## CrCuAl2 (P4/mmm, no. 123)
r²SCAN results
net magnetic moment μ: 0.0 Bohr magnetons per atom

## (311)-oriented Pr2Tm3Ru2 surface (C2/c, no. 15)
r²SCAN results
workfunction: 2.6 eV

## Fe3Rh2Ir3 (P4/mmm)
r²SCAN results
mass density: 14.84 g/cm³
E_compound − E_competing phases: 142 meV/atom
E_coh: 5.81 eV/atom
D(EF): 0.77 per eV per atom

## Mg6ZnMnO8 (P4/mmm, no. 123)
r2SCAN+U shifted to the HSE06 gap results
long-wavelength refractive index: 1.80
high-frequency relative permittivity: 3.24
index of refraction at 589 nm: 1.83
optical anisotropy Δn in the long-wavelength limit: 0.001
Δn(589 nm): 0.002
Vd: 44

## Rb3PaU2Te6 (C2/m, no. 12)
r2SCAN+rVV10 results
DOS(EF) (with SOC): 0.35 per eV per atom

## Ba4GaNb3O12 (Im-3m)
r²SCAN results
bare intraband plasma frequency ħω_p: 1.92 eV
ħω of the lowest plasmon: 0.62 eV
width of the transparency window above the plasmon: 0.07 eV
absorptance averaged over the solar spectrum in the opaque limit: 80 %
visible light transmittance of a 10 nm film: 96 %
mean interband ε″ (800–2500 nm): 4.6

## SrCu4Ge2 (Cmmm)
r²SCAN results
DOS at the Fermi level: 0.32 per eV per atom

## RhPoBr, point defect V_Po⁰ in a sheet, 36-atom cell, from the pure elements
PET-MAD-S 1.6 (machine-learned potential) results
defect formation energy: 2.8 eV